Computed values

compound & symmetry & functional & unit cell volume [Å³] & number of formula units Z \\
\hline
AlAsO4 & Cmmm & r2SCAN meta-GGA & 107.4 & 2 \\